Simulation summary

crystal & symmetry & case & method & remark & total magnetic moment per atom [μ_B/atom] \\
\hline
V$_{2}$TiO$_{4}$ & C2/m & - & r2SCAN+rVV10 & - & 0.00 \\
alpha-W$_{2}$YbKO$_{8}$ & - & - & PBEsol & - & 0.08 \\
BeZnSe$_{2}$ & I-42d & - & r2SCAN+rVV10 & - & 0.00 \\
defect chalcopyrite Ga$_{2}$MnSe$_{4}$ & - & uniaxial strain ∥ [001]: +1%, transverse dimensions constant & HSE06 & - & 0.71 \\
Rh$_{3}$Sr$_{2}$O$_{8}$ & C2/m & - & r2SCAN & - & 0.00 \\
WFeO$_{3}$F$_{2}$ & Cmcm & - & r2SCAN+U & - & 0.00 \\
C14 HfMn2 & P63/mmc & - & r2SCAN+D3 & in its own antiferromagnetic order & 0.00 \\
Ga$_{6}$FeLa & P4/mmm & - & r2SCAN & - & 0.00 \\
Pd$_{2}$Rh$_{4}$Co & R-3m & - & PBEsol & the magnetic order is undecided & 0.21 \\
BeCd$_{4}$Li$_{2}$Se$_{6}$ & I-4 & - & HSEsol & - & 0.00 \\
Cs2KPuO5 & Immm & - & r2SCAN+U & - & 0.00 \\
Sc$_{2}$Te & Pnma & - & r2SCAN & - & 0.00 \\
Y$_{4}$CeS$_{7}$ & Cm & - & r2SCAN & the magnetic order is undecided & 0.00 \\
Mn6FeZnN2 & P4/mmm & - & r2SCAN & the magnetic order is undecided & 1.67 \\
Mn$_{2}$CrV$_{3}$ & P4/mmm & - & r2SCAN & - & 0.14 \\
NbZr$_{2}$C$_{3}$ & P6$_{3}$/mmc & - & PBEsol & - & 0.00 \\